Ca2Al2SiO7 [P21] / r²SCAN / largest longitudinal e: 0.23 C/m² / largest longitudinal d: 3.4 pC/N / largest shear d: 11.7 pC/N / size of hydrostatic d: 0.7 pC/N / largest longitudinal g: 38.8 mV m/N / largest thickness coupling k2: 0.3 %
GaY2Se [R-3m] / r²SCAN / electrons per atom (filled shells, Y 4d): 2.0 / band centre from the Fermi level (filled shells, Y 4d): -2.60 eV / electrons per atom (filled shells, Ga 4s): 1.3 / band centre from the Fermi level (filled shells, Ga 4s): -6.04 eV / electrons per atom (filled shells, Ga 4p): 2.3 / band centre from the Fermi level (filled shells, Ga 4p): -1.37 eV
TaAg3Se4 [P-43m], temperature: 900, carriers: electrons, doping: 19 / r²SCAN / ratio of the best axis's peak power factor with electrons at 900 K by AMSET to the worst axis's at that doping: 1.0 / peak figure of merit with electrons at 900 K for an assumed lattice: 0.57 / electrons' deformation potential: 2.7 eV / electronic permittivity, as AMSET was given it: 5.2
SnAu2CaSe4 [I222] / r2SCAN+rVV10 / exfoliation energy: 21.9 meV/Å² / exfoliation energy: 134 meV/atom / layer ionisation energy: 6.32 eV
Y8C3O [R-3m] / r2SCAN+rVV10 / states at the Fermi level per eV per atom of its element (Y 4d): 0.73 / states at the Fermi level per eV per atom of its element (C 2p): 0.077 / states at the Fermi level per eV per atom of its element (O 2p): 0.013
Al3InAsSb3 [Cm] / GGA-PBEsol / computed band gap: 0.34 eV
NiMo2Ti2 [I4/mmm] / r²SCAN / states at the Fermi level per eV per atom of its element (Ti 3d): 0.60 / states at the Fermi level per eV per atom of its element (Mo 4d): 0.24 / states at the Fermi level per eV per atom of its element (Ni 3d): 0.41
MgCu2-type W2Zr / r²SCAN / interband ε2 (3 eV): 20 / interband ε2 (5 eV): 12
ZnAg2SiTe4 [I-42m] / HSE06 / computed least direct gap: 0.93 eV
YNiBi (110)/ThO2 (110) / r2SCAN+rVV10 / work of separation: 1.00 J/m² / shortest distance across: 2.23 Å / interface dipole: 2.15 eV
Ba2ZnN2 (101)/BiSe2 (10-1) / r2SCAN+rVV10 with HSE06 band edges / valence offset (film less substrate): 0.752 eV / conduction offset (film less substrate): 0.991 eV
V3B2 [P4/mbm], dilute Mg solute on V's site / r²SCAN (remark: with a chemical potential of -0.31 eV for the replaced atom) / heat of solution from its element: 2.19 eV